Calculated properties

Task: estimate the r2SCAN result for NaBa4Am3O12 (space group Im-3m).
Answer: cell volume V (Z = 2) 648.8 Å³

Q: What does PBEsol give for LaLuO3 (space group P3m1)?
A: The volume of the conventional unit cell (Z = 1) is 71.43 Å³ and the volume per atom is 14.29 Å³.